Computed values

AgMg$_2$InSe$_4$ (Cm), In$_{\mathrm{Mg}}$ defect, site 2a at 0.23 0 0.58 by r2SCAN+rVV10 with HSE06 band edges -> (+/0) level relative to the valence band maximum 1.13 eV, (+/0) level's depth below the conduction band minimum 0.03 eV
NbW (Pm$\bar{3}$m), H$_{\mathrm{i}}$ defect by r²SCAN (remark: in a cell of 8 atoms) -> single-atom hydrogen binding energy in the host 0.16 eV, volume change on inserting one H atom 2.8 Å³
Au6GaSn2 (C2/m) by r²SCAN -> heat of formation -0.1 eV atom⁻¹
CaSnS$_2$F (P4/nmm), at 600 K by r2SCAN+rVV10 -> frequency at which the normalised accumulated lattice thermal conductivity reaches 50% 86 1/cm, frequency at which the normalised accumulated lattice thermal conductivity reaches 90% 218 1/cm
MnIr$_3$ (I4/mmm) by r²SCAN -> average interband contribution to Im(ε) in the 800–2500 nm range 66
Sr3Cd2P4 (C2/m), Ge substituting for P (8-fold site), 1 in 16 by LDA (remark: doubtful: it includes the strain energy of another functional's geometry) -> substitution energy 0.9 eV
HfZrCu$_2$Ga$_2$ (P$\bar{6}$m2) by r²SCAN -> Ga 4s orbital occupancy per atom 1.2, occupied Ga 4s band centre relative to E$_F$ -6.97 eV, Ga 4p orbital occupancy per atom 2.6, occupied Ga 4p band centre relative to E$_F$ -2.78 eV
ZrNbC$_2$ (P4/nmm), spin-orbit: if heavy by anisotropic Eliashberg theory in r2SCAN -> T$_c$ (anisotropic Eliashberg, r2SCAN, any SOC correction included) 17.0 K
(Y$_{0.25}$In$_{0.75}$)$_2$O$_3$ (Ia$\bar{3}$), randomly mixed alloy by HSE06 -> calculated E$_g$ (with SOC) 3.24 eV, calculated E$_g$ bowing factor 0.69 eV
Zr$_2$Zn (I4/mmm) by r²SCAN -> ρ(300 K) 52 μΩ-cm
C17H13NOS2 (P-1) by r2SCAN+rVV10 -> N 2p orbital occupancy per atom 3.1, mean energy of the filled nitrogen 2p states measured from the valence band edge -6.19 eV, S 3p orbital occupancy per atom 4.0, mean energy of the filled sulfur 3p states measured from the valence band edge -2.57 eV
Sr$_3$Ag$_2$Au$_3$ (Cmcm) by r²SCAN -> heat of formation -0.6 eV atom⁻¹
K$_2$Cr$_3$O$_{10}$ (P2$_1$/c) by r²SCAN -> ΔE(VB1–VB2) 0.00 eV
Sr(AsF$_6$)F (P$\bar{1}$) by r²SCAN -> ΔE(VB1–VB2) 0.03 eV
MgSbO$_2$Br (P2$_1$/m) by r2SCAN+rVV10 -> b-axis electron effective mass 0.67 m0, electron effective mass along a direction 8° from [10$\bar{1}$] 1.1 m0, electron effective mass along a direction 19° from [101] 6.3 m0
CsPt$_2$S$_3$ (R$\bar{3}$m) by r2SCAN+rVV10 -> shear modulus μ 18.2 GPa, modulus of elasticity 47.4 GPa, Poisson coefficient 0.30, density 6.80 g/cm^3, bulk modulus 35.4 GPa, universal anisotropy index A^U 2.0
SrCuScSe$_3$ (P2$_1$/m), N$_{\mathrm{Se}}$ defect, site 2e at 0.55 0.25 0.84, in the growth that favours it most by r2SCAN with HSE06 band edges (remark: further charges may be stable) -> defect formation energy at the valence band maximum (q = -1) 2.71 eV
LaMn$_4$Al$_8$ (I4/mmm) by r²SCAN -> net magnetic moment μ 0.0 Bohr magnetons per atom
FeB (Cmcm), +0.5% uniaxial strain along [010] by r2SCAN-L -> net magnetic moment μ 0.7 Bohr magnetons per atom; vs measured: unstrained FeB (FeB type, Pnma): saturation moment per atom = 0.56 μB (bulk magnetic measurements)
VMo$_{0.25}$P$_{0.75}$O$_5$ (P4/n), randomly mixed alloy by r2SCAN+U+rVV10 -> ΔH$_{mix}$ 22.9 meV atom⁻¹, solid-solution interaction parameter W 0.854 eV per shared site, density 3.72 g/cm^3, excess volume over the linear Vegard interpolation between end members 0.2 %
KGeP (P3m1) by r²SCAN -> heat of formation -0.4 eV atom⁻¹
Bi$_4$Ir$_6$O$_{19}$ (I23) by r²SCAN -> Bi 6s orbital occupancy per atom 1.8, occupied Bi 6s band centre relative to E$_F$ -10.01 eV, Bi 6p orbital occupancy per atom 1.2, occupied Bi 6p band centre relative to E$_F$ -4.82 eV, Ir 5d orbital occupancy per atom 6.6, occupied Ir 5d band centre relative to E$_F$ -4.17 eV
Ba$_2$SnF$_8$ (C2/m) by PBEsol -> G$_H$ 13.49 GPa, E$_{VRH}$ 37.02 GPa, maximum zone-centre phonon frequency ω$_{max}$ of the modelled cell 577.6 1/cm, Poisson's ratio from the Hill-averaged bulk and shear moduli 0.372, polycrystalline longitudinal sound velocity 3.819 km s⁻¹, transverse sound velocity v$_t$ of the polycrystalline aggregate 1.723 km s⁻¹
RbCaRuCl$_6$ (P312) by r2SCAN+rVV10 -> asymptotic Curie temperature -3.8 K